Simulation summary

At the r2SCAN+U+rVV10 level, K2InTiCl6 (space group P-1) shows a 300 K effective density of valence-band states N_V of 2.3e+20 cm^-3, a valence-band separation E_v1 − E_v2 within the VBM spin channel of 0.28 eV and a splitting between the highest spin-up and highest spin-down valence states of 0.27 eV.

At the r2SCAN+U level, CoFeSbO6 (space group P-31c) shows a 300 K effective density of valence-band states N_V of 1.7e+20 cm^-3, a valence-band separation E_v1 − E_v2 within the VBM spin channel of 0.00 eV and a splitting between the highest spin-up and highest spin-down valence states of 0.22 eV.

At the r2SCAN+U level, Cd6FeO8 (space group I4/mmm) shows a 300 K effective density of valence-band states N_V of 2.9e+19 cm^-3, a valence-band separation E_v1 − E_v2 within the VBM spin channel of 0.00 eV and a splitting between the highest spin-up and highest spin-down valence states of 0.09 eV.

At the r²SCAN level, Rb2KRuF6 (space group C2/m) shows a 300 K effective density of valence-band states N_V of 3.1e+21 cm^-3, a valence-band separation E_v1 − E_v2 within the VBM spin channel of 0.00 eV and a splitting between the highest spin-up and highest spin-down valence states of 0.38 eV.

At the r2SCAN+rVV10 level, Na3AcNp2Te6 (space group C2/m) shows a 300 K effective density of valence-band states N_V of 1e+19 cm^-3, a valence-band separation E_v1 − E_v2 within the VBM spin channel of 0.13 eV and a splitting between the highest spin-up and highest spin-down valence states of 0.96 eV.

According to r2SCAN+U, MgFeV(P2O7)2 (space group P1) has a 300 K effective density of valence-band states N_V of 6.7e+20 cm^-3, a valence-band separation E_v1 − E_v2 within the VBM spin channel of 0.08 eV and a splitting between the highest spin-up and highest spin-down valence states of 1.67 eV.

At the r2SCAN+U level, Ba3Ni6V2O8(AsO4)4 (space group P1) shows a 300 K effective density of valence-band states N_V of 6.4e+20 cm^-3, a valence-band separation E_v1 − E_v2 within the VBM spin channel of 0.01 eV and a splitting between the highest spin-up and highest spin-down valence states of 0.01 eV.

According to r²SCAN, Na4CrTi3S8 (space group R3m) has a 300 K effective density of valence-band states N_V of 4.4e+20 cm^-3, a valence-band separation E_v1 − E_v2 within the VBM spin channel of 0.00 eV and a splitting between the highest spin-up and highest spin-down valence states of 1.27 eV.

At the r2SCAN+rVV10 level, BaNiUSe3 (space group Cmcm) shows a 300 K effective density of valence-band states N_V of 5.7e+19 cm^-3, a valence-band separation E_v1 − E_v2 within the VBM spin channel of 0.05 eV and a splitting between the highest spin-up and highest spin-down valence states of 0.33 eV.

At the r²SCAN level, AgCuHgF6 (space group P42nm) shows a 300 K effective density of valence-band states N_V of 1.4e+21 cm^-3, a valence-band separation E_v1 − E_v2 within the VBM spin channel of 0.00 eV and a splitting between the highest spin-up and highest spin-down valence states of 0.16 eV.

According to r²SCAN, K2CuF8 (space group C2/m) has a 300 K effective density of valence-band states N_V of 2e+21 cm^-3, a valence-band separation E_v1 − E_v2 within the VBM spin channel of 0.61 eV and a splitting between the highest spin-up and highest spin-down valence states of 0.50 eV.